r²SCAN-L run on Sb3 Si1 Zr2 [P-4m2] finished: electronic DOS in a window of about ±0.2 eV centered on the Fermi energy = 0.309 states/eV per atom
r2SCAN run on EuPd2As2 [I4/mmm] finished: electronic DOS at the Fermi energy = 0.49 per eV per atom
r²SCAN+rVV10 run on hexagonal MgB2(10-10)/tetragonal W5Si3(110) finished: work per unit area to separate the interface into two free surfaces = 4.75 J m⁻², minimum interfacial distance = 2.05 Å, Φ(MgB2) − Φ(W5Si3) = 0.13 eV
r2SCAN run on Cu1 O4 Se1 (10-1) [P21/m], terminated by a half layer of Cu over O finished: on-site magnetic moment μ of the outermost Cu atoms = 0.66 μ_B
AM05 run on RbK2LaBr6 [R3], neutral La vacancy, 40-atom cell, from the pure elements (remark: doubtful: it includes the strain energy of another functional's geometry) finished: E_f = 10.86 eV
TM run on gamma-Ge3N4 [Fd-3m], under an applied pressure of 2.5 GPa finished: volume per atom = 9.9 Å^3/atom
HSE06 with spin–orbit coupling run on SiGe (Ge fraction 0.78125)/SiGe (Ge fraction 0.40625), strained to Ge (001) finished: CBM of Si0.59375Ge0.40625 relative to Si0.21875Ge0.78125 = -0.394 eV, VBM of Si0.21875Ge0.78125 relative to Si0.59375Ge0.40625 = 0.196 eV, calculated bandgap of Si0.21875Ge0.78125 = 0.813 eV, calculated bandgap of Si0.59375Ge0.40625 = 0.614 eV
r²SCAN with HSE06 band edges run on Bi2 Ge1 O5 [Cmc21], point defect H_i finished: trap level Et − Ev (+/-) = 3.03 eV, trap depth Ec − Et (+/-) = 0.73 eV
HSE06 run on In1 Se6 Sr5 [C2/m] finished: calculated Eg (direct) = 0.69 eV
r²SCAN+rVV10 run on C9H13NO6S [P21] finished: NN H–O separation = 0.97 Å, NN H–N separation = 1.03 Å, NN C–H separation = 1.08 Å, NN C–O separation = 1.22 Å, nearest-neighbour C–C distance = 1.39 Å, NN O–S separation = 1.45 Å
HSE12+SOC run on IrS2 [Pa-3] finished: calculated bandgap energy = 0.00 eV; vs expt.: IrS2 (orthorhombic, Pnma): optical gap 0.9 eV (polycrystal, p-type)
r²SCAN with HSE06 band edges run on Ag1 Cu2 S4 Sb1 [I-42m], point defect Cr_Cu (remark: further charges may be stable) finished: trap level Et − Ev (0/-) = 0.02 eV, trap depth Ec − Et (0/-) = 0.69 eV
r2SCAN run on Al5 Ge5 Ta2 [Cmcm] finished: unscreened free-electron (Drude) plasma energy = 2.53 eV, lowest principal unscreened plasma frequency = 1.59 eV, lowest plasmon energy ħω_pl = 17.49 eV, solar-weighted absorptance of an optically thick sample = 44 %, visible light transmittance of a 10 nm film = 16 %, hyperbolic window width = 0.00 eV
r2SCAN run on Al4 B6 Ba3 F1 K3 Li2 O20 [P-62c] finished: magnitude of the Li quadrupole coupling constant = 0.046 MHz, highest-frequency Li NQR line = 0.023 MHz, EFG tensor eigenvalue Vzz for Ba = -12.1 ×10²¹ V/m², electric field gradient asymmetry η at the barium nucleus = 0.98, magnitude of the Ba quadrupole coupling constant = 69.0 MHz, highest-frequency Ba NQR line = 39.7 MHz
r2SCAN run on Cu2 Ge1 Mg1 Se4 [I-42m], -1.5% [001] uniaxial strain finished: volume per atom = 22.5 Å^3/atom
r²SCAN+rVV10 run on Pnma Pd3B(010) on I4/mcm Mo2B(101), fit 2 finished: work per unit area to separate the interface into two free surfaces = 3.86 J m⁻², minimum interfacial distance = 2.18 Å, Φ(Pd3B) − Φ(Mo2B) = 0.272 eV